Calculated properties

Calculations on NiNb2O6 (Pbcn) with r2SCAN+U yield an isochoric heat capacity (50 K) of 17.1 J/(mol K), an isochoric heat capacity (100 K) of 62.1 J/(mol K), an isochoric heat capacity (200 K) of 131.4 J/(mol K), an isochoric heat capacity (298 K) of 168.3 J/(mol K), an isochoric heat capacity (600 K) of 206.1 J/(mol K) and an isochoric heat capacity (1000 K) of 217.8 J/(mol K).
Calculations on yttrium oxyhydroxide (YO(OH)) (#11) with DFT (r2SCAN) yield an isochoric heat capacity (50 K) of 7.6 J/(mol K), an isochoric heat capacity (100 K) of 26.4 J/(mol K), an isochoric heat capacity (200 K) of 55.6 J/(mol K), an isochoric heat capacity (298 K) of 70.4 J/(mol K), an isochoric heat capacity (600 K) of 85.2 J/(mol K) and an isochoric heat capacity (1000 K) of 90.0 J/(mol K).
Calculations on Sr2FePdO6 (#148) with r2SCAN+U yield an isochoric heat capacity (50 K) of 38 J/(mol K), an isochoric heat capacity (100 K) of 101 J/(mol K), an isochoric heat capacity (200 K) of 176 J/(mol K), an isochoric heat capacity (298 K) of 208 J/(mol K), an isochoric heat capacity (600 K) of 237 J/(mol K) and an isochoric heat capacity (1000 K) of 245 J/(mol K).
With r2SCAN+U, we obtain for nickel cobalt cyclotetraphosphate (NiCoP4O12) (#15) an isochoric heat capacity (50 K) of 40 J/(mol K), an isochoric heat capacity (100 K) of 112 J/(mol K), an isochoric heat capacity (200 K) of 218 J/(mol K), an isochoric heat capacity (298 K) of 283 J/(mol K), an isochoric heat capacity (600 K) of 380 J/(mol K) and an isochoric heat capacity (1000 K) of 419 J/(mol K).
With DFT (r2SCAN), we obtain for SrVHTeO6 (#14) an isochoric heat capacity (50 K) of 40 J/(mol K), an isochoric heat capacity (100 K) of 89 J/(mol K), an isochoric heat capacity (200 K) of 146 J/(mol K), an isochoric heat capacity (298 K) of 177 J/(mol K), an isochoric heat capacity (600 K) of 218 J/(mol K) and an isochoric heat capacity (1000 K) of 233 J/(mol K).
With r2SCAN+rVV10, we obtain for ordered MoSe0.5S1.5 (#187) an isochoric heat capacity (50 K) of 8.7 J/(mol K), an isochoric heat capacity (100 K) of 27.9 J/(mol K), an isochoric heat capacity (200 K) of 54.0 J/(mol K), an isochoric heat capacity (298 K) of 63.9 J/(mol K), an isochoric heat capacity (600 K) of 72.0 J/(mol K) and an isochoric heat capacity (1000 K) of 73.8 J/(mol K).
Calculations on Na2ZnGe2S6 (#9) with DFT (r2SCAN) yield an isochoric heat capacity (50 K) of 75 J/(mol K), an isochoric heat capacity (100 K) of 151 J/(mol K), an isochoric heat capacity (200 K) of 222 J/(mol K), an isochoric heat capacity (298 K) of 248 J/(mol K), an isochoric heat capacity (600 K) of 267 J/(mol K) and an isochoric heat capacity (1000 K) of 272 J/(mol K).
With r2SCAN+U, we obtain for BaCrP2O7 (#2) an isochoric heat capacity (50 K) of 37 J/(mol K), an isochoric heat capacity (100 K) of 84 J/(mol K), an isochoric heat capacity (200 K) of 145 J/(mol K), an isochoric heat capacity (298 K) of 184 J/(mol K), an isochoric heat capacity (600 K) of 239 J/(mol K) and an isochoric heat capacity (1000 K) of 260 J/(mol K).
With r2SCAN+rVV10, we obtain for AlC4N2H4Br3 (#15) an isochoric heat capacity (50 K) of 60 J/(mol K), an isochoric heat capacity (100 K) of 99 J/(mol K), an isochoric heat capacity (200 K) of 143 J/(mol K), an isochoric heat capacity (298 K) of 176 J/(mol K), an isochoric heat capacity (600 K) of 248 J/(mol K) and an isochoric heat capacity (1000 K) of 291 J/(mol K).
With DFT (r2SCAN), we obtain for CaAgSb (Pnma) an isochoric heat capacity (50 K) of 35.7 J/(mol K), an isochoric heat capacity (100 K) of 59.1 J/(mol K), an isochoric heat capacity (200 K) of 70.2 J/(mol K), an isochoric heat capacity (298 K) of 72.6 J/(mol K), an isochoric heat capacity (600 K) of 74.4 J/(mol K) and an isochoric heat capacity (1000 K) of 74.7 J/(mol K).
With r2SCAN+rVV10, we obtain for tungsten difluoride dioxide (WO2F2) (#63) an isochoric heat capacity (50 K) of 17.5 J/(mol K), an isochoric heat capacity (100 K) of 43.5 J/(mol K), an isochoric heat capacity (200 K) of 76.0 J/(mol K), an isochoric heat capacity (298 K) of 93.0 J/(mol K), an isochoric heat capacity (600 K) of 113.5 J/(mol K) and an isochoric heat capacity (1000 K) of 120.0 J/(mol K).
Calculations on norrishite (KLiMn2Si4O12) with r2SCAN+U yield an isochoric heat capacity (50 K) of 42 J/(mol K), an isochoric heat capacity (100 K) of 122 J/(mol K), an isochoric heat capacity (200 K) of 252 J/(mol K), an isochoric heat capacity (298 K) of 330 J/(mol K), an isochoric heat capacity (600 K) of 436 J/(mol K) and an isochoric heat capacity (1000 K) of 474 J/(mol K).
With r2SCAN+U, we obtain for Mg6ZnMnO8 (#123) an isochoric heat capacity (50 K) of 14 J/(mol K), an isochoric heat capacity (100 K) of 88 J/(mol K), an isochoric heat capacity (200 K) of 237 J/(mol K), an isochoric heat capacity (298 K) of 309 J/(mol K), an isochoric heat capacity (600 K) of 373 J/(mol K) and an isochoric heat capacity (1000 K) of 389 J/(mol K).
With DFT (r2SCAN), we obtain for Bi2O(PO4) (C2/c) an isochoric heat capacity (50 K) of 47.2 J/(mol K), an isochoric heat capacity (100 K) of 83.2 J/(mol K), an isochoric heat capacity (200 K) of 123.2 J/(mol K), an isochoric heat capacity (298 K) of 147.2 J/(mol K), an isochoric heat capacity (600 K) of 180.0 J/(mol K) and an isochoric heat capacity (1000 K) of 191.2 J/(mol K).
With r2SCAN+U, we obtain for Ba2YWO6 (#84) an isochoric heat capacity (50 K) of 53 J/(mol K), an isochoric heat capacity (100 K) of 114 J/(mol K), an isochoric heat capacity (200 K) of 178 J/(mol K), an isochoric heat capacity (298 K) of 208 J/(mol K), an isochoric heat capacity (600 K) of 237 J/(mol K) and an isochoric heat capacity (1000 K) of 245 J/(mol K).
Calculations on CaAlSiH (#156) with DFT (r2SCAN) yield an isochoric heat capacity (50 K) of 14.0 J/(mol K), an isochoric heat capacity (100 K) of 36.8 J/(mol K), an isochoric heat capacity (200 K) of 60.4 J/(mol K), an isochoric heat capacity (298 K) of 72.4 J/(mol K), an isochoric heat capacity (600 K) of 88.8 J/(mol K) and an isochoric heat capacity (1000 K) of 95.2 J/(mol K).